DFT-PBEsol run on TiSiO4 (space group I-4), on the lattice of GeSiO4 finished: calculated VBM–CBM gap = 4.45 eV